Simulation summary

ordered LiAl0.5Ga0.5Se2 (I-4) / PBEsol / unit cell volume (16 atoms) 367.1 Å³
TaNb3P4 (C2) / PBEsol / unit cell volume 248.5 Å³ / number of formula units Z 2 / volume per atom 15.53 Å³
HfGe2SiO8 (C2/m) / MACE-MPA-0 (machine-learned potential) / unit cell volume (24 atoms) 237.3 Å³
ErNbSi (P4/nmm) / PBEsol / unit-cell volume 121.4 Å³ / number of formula units Z 2
Y4BiN3 (P63/mmc) / r2SCAN / unit cell volume (16 atoms) 285.4 Å³
CuC2N2Te2 (P-1) / rVV10 / unit cell volume 150.9 Å³ / number of atoms in the cell 7
W3Se2Br2 (P-1) / r²SCAN+rVV10 / unit-cell volume 316.4 Å³ / number of atoms in the cell 14
HgZnSn2Sb4 (Ama2) / MACE-MPA-0 (machine-learned potential) / unit cell volume 1092 Å³ / number of formula units Z 4 / volume per atom 34.12 Å³
MnPd2 (Pnma) / r2SCAN / cell volume V 178.2 Å³ / number of formula units Z 4 / volume per atom 14.85 Å³
Tl2Te (thallous telluride) (C2/c) / revPBE (remark: it relaxed far from the starting structure) / cell volume 5239 Å³ / number of formula units Z 44
Ba2ZrS4 (I4/mmm) / PET-OMAD-S (machine-learned potential) / unit cell volume (14 atoms) 379.2 Å³ / volume per atom 27.09 Å³
Cs3RbCa2H8 (Amm2) / PBEsol / unit cell volume 613.5 Å³ / number of formula units Z 2
CrNi12Si3 (P4/mmm) / r2SCAN / volume of the conventional unit cell (Z = 1) 168.2 Å³
MnNi12Sb3 (P4/mmm) / r2SCAN / cell volume (16 atoms) 196.0 Å³ / volume per atom 12.25 Å³
NaCl-type gallium mononitride / LDA / unit cell volume 74.57 Å³ / number of atoms in the cell 8
Ba2AcSbO6 (R-3) / r²SCAN+rVV10 / unit-cell volume (hexagonal axes) 498.0 Å³ / number of formula units Z 3
CsZnBi (P213) / PBE / cell volume V 477.6 Å³ / number of atoms in the cell 12
SnPb4Se2Te3 (R3m) / PET-MAD-S 1.6 (machine-learned potential) / volume of the conventional unit cell (hexagonal axes) 972.3 Å³ / number of formula units Z 3
Bi2O3 (bismuth sesquioxide) (Pbcn) / HSE06 / unit-cell volume (20 atoms) 370.4 Å³
NaOH (caustic soda) (P4/nmm) / PBE / cell volume (Z = 2) 88.92 Å³
Sr3La (Pm-3m) / PET-OMAD-S (machine-learned potential) / volume of the conventional unit cell (4 atoms) 185.0 Å³
VSiB (Pnma) / r2SCAN / conventional cell volume (12 atoms) 119.8 Å³
W2RuNi (Pmm2) / PBEsol / conventional cell volume 55.21 Å³ / number of atoms in the cell 4
TaAg (Cmme) / LDA / volume of the conventional unit cell (8 atoms) 132.9 Å³ / volume per atom 16.61 Å³